DFT results

Mg2Ni2Si3 in No. 12 (-1% [100] uniaxial strain) was studied in r2SCAN meta-GGA, where its maximum first-shell bond length around magnesium equals 3.040 Å and its average transverse strain equals 0.166 %.